Formula  Space group  System  measured  Functional  Remark  Calculated energy band gap [eV]
Y5Ti3N8  R-3m  -1.6% uniaxial strain along [1-100]  -  HISS  -  0.0
AgCuCdSiSe₄  I4̄, tetragonal  -  -  HSE06+D3  -  1.5
Ta₂Ni₃PdAu₂  C222, orthorhombic  -  -  hybrid DFT (HSE06)  -  0.0
MoCr3B4  Imm2  -  -  DFT (r2SCAN)  -  0.0
MnCoGa  I4mm, tetragonal  -  -  DFT (LDA)  -  0.0
BaZn2Al  R3m  (11-20) surface, 8.7 Å film  -  hybrid DFT (HSE06)  -  0.0
CuTaGe  I4/mmm, tetragonal  -  -  DFT (PBEsol)  -  0.0
C₁₃H₂₂O₅  P1̄, triclinic  -  -  hybrid DFT (HSE06)  -  6.4
Ga₃AlP₄  P4̄3m, cubic  -  -  GW (G₀W₀@r²SCAN)  -  2.5
Ti₉NbAl₂  P4/mmm, tetragonal  -  -  DFT (r2SCAN)  -  0.0
WReSeTe₃  P3m1, trigonal  -  -  hybrid DFT (HSE06)  -  0.0
RbCdP  P6₃/mmc, hexagonal  -  -  hybrid DFT (HSE06)  -  1.0
V3Se2Te4  P3m1  spins ferromagnetic  -  HSE06+D3(BJ)  -  0.0
LaFe4Al8  I4/mmm  -  -  DFT (r2SCAN)  -  0.0
YTiPt₄Al₂  P6̄m2, hexagonal  -  -  DFT (LDA)  -  0.0
Sc₅Ru₄Ir  P4/mmm, tetragonal  -  -  DFT (r2SCAN)  -  0.0
As₂O₃  P4₂/n, tetragonal  -  As2O3 (phase not stated): band gap = 4.0 eV (approximate value)  hybrid DFT (HSE06)  -  4.7
CuAlSe₂  P4₂/m, tetragonal  -  CuAlSe2 (I-42d): band gap = 2.72 eV (298 K, direct)  hybrid DFT (HSE06)  -  3.4
N2O  Pnma  +2.25% shear strain between [001] and [100]  -  r²SCAN+D3(BJ)  -  6.2
MnCo2Al2Ga2  P-4m2  -  -  DFT (PBEsol)  -  0.0
Cs₄Si₄Te₃Se₇  Cc, monoclinic  -  -  hybrid DFT (HSE06)  -  3.0
KLi₃PbO₄  P1̄, triclinic  -  -  hybrid DFT (HSE06)  -  3.0
Au₃Sn₅Sb  P2/m, monoclinic  -  -  hybrid DFT (HSE06)  -  0.0
Ta₇Pt  I4/mmm, tetragonal  -1.5% uniaxial strain along [100]  -  hybrid DFT (HSE06)  -  0.0
Ba4TaAs4  P42/nmc  -  -  hybrid DFT (HSE06)  -  0.0
2H-MoTe₂  P6₃/mmc, hexagonal  -  band gap = 1.0 eV (indirect, bulk)  DD-RSH-CAM with spin-orbit coupling  -  1.1
Ba₃Er₂P₄S₁₆  Pbcn, orthorhombic  on the r2SCAN structure  -  HISS  4f levels left out  3.9
Ag₂Te₂Se  C2/m, monoclinic  -4.5% biaxial strain in the (001) plane  -  DFT (LDA)  -  0.0
Pd₅Cu₂Ag₅  C2/m, monoclinic  -  -  DFT (r2SCAN)  -  0.0
Ca₂MgSe₃  Cc, monoclinic  -  -  hybrid DFT (HSE06)  -  3.9
TcSi  P213  -  -  hybrid DFT (HSE06)  -  0.0
SbInO₃  Pna2₁, orthorhombic  -  -  DFT (r2SCAN)  -  2.9